Simulation summary

Task: estimate the r2SCAN result for rhombohedral F3Ga (at 300 K).
Answer: Λ_median of heat-carrying phonons 25 nm, median speed of heat-carrying phonons 3.3 km s⁻¹ and median heat-carrier lifetime 6.9 ps

Q: What does r2SCAN give for thallium samarium tungsten oxide (TlSmW2O8) (C2/c, no. 15) (at 600 K)?
A: The a-axis lattice thermal conductivity of a single 100 nm grain is 1.2 W/(m·K), the intragrain lattice thermal conductivity along b for a grain size of 100 nm is 0.85 W/(m·K) and the lattice thermal conductivity κL of an individual 100 nm crystallite along the c axis is 1.5 W/(m·K).

Q: What does r2SCAN give for Zr6RuIn2 (P-62m)?
A: The ΔEf is -0.37 eV atom⁻¹.

Task: estimate the PBEsol result for AuCuZn4 (C2/m).
Answer: minimum optical phonon frequency ω_min at the Γ point (imaginary modes negative) 70.84 1/cm, λep 0.358 and electronic mean free path at T = 300 K 16.37 nm